DFT results

[DFT (r2SCAN)] Zn3Ga8 (Pm-3m, no. 221): shear modulus = 28.2 GPa, E-modulus = 73.9 GPa, lateral contraction ratio ν = 0.31, crystal density = 6.30 g/cm^3, bulk modulus of elasticity = 65.1 GPa, universal anisotropy index A^U = 0.02
[DD-RSH-CAM] CuPt-ordered In2AsP (R3m), Mg on In's site, site 3a at 0 0 0.5: acceptor ionization energy (0/-1) = 0.02 eV, (0/-1) charge transition level below the CBM = 0.84 eV
[DFT (r2SCAN)] Sc8GeTe4Se3 (R-3m): Fermi-level DOS including spin-orbit effects = 0.53 per eV per atom
[DFT (r2SCAN)] SrCuAu4Ga2 (R-3m, no. 166): shortest Au–Ga bond length = 2.60 angstrom, shortest Cu–Au bond length = 2.62 angstrom, shortest Sr–Au bond length = 3.26 angstrom
[DFT (r2SCAN)] Hg2SrZnO4 (P2/m, no. 10) (remark: doubtful): hole effective mass (harmonic mean over directions) = 1.210 m0
[DFT (r2SCAN)] HfTa3B4 (Pmm2, no. 25): Bader volume averaged over Hf sites = 12.2 Å³, Bader volume averaged over Ta sites = 13.5 Å³, Bader volume averaged over B sites = 10.0 Å³
[DFT (r2SCAN)] Ti2MnNiRh2Al2 (P-4m2, no. 115): Bader volume averaged over Ti sites = 9.1 Å³, Bader volume averaged over Mn sites = 14.9 Å³, Bader volume averaged over Ni sites = 15.4 Å³, Bader volume averaged over Rh sites = 22.1 Å³, Bader volume averaged over Al sites = 6.5 Å³
[DFT (r2SCAN)] CePtIn (P-62m): magnetization M = 0.33 μB/atom
[DFT (r2SCAN)] Mg3Pd4Al7 (C2/m, no. 12): Bader volume averaged over Mg sites = 6.5 Å³, Bader volume averaged over Pd sites = 33.9 Å³, Bader volume averaged over Al sites = 11.8 Å³
[DFT (r2SCAN)] Bi3TiSbO9 (P21, no. 4): me* along b = 1.8 m0, electron mass 27° off the [10−1] direction = 2.7 m0, electron mass 18° off the [101] direction = 6.0 m0
[DFT (r2SCAN)] perovskite yttrium scandate, (112) face: surface IP = 6.41 eV
[DFT (r2SCAN)] La2YSi2 (P4/mbm), (110) surface, ending in half a plane of Y over La: directionally averaged tensile surface stress = 1.2 N/m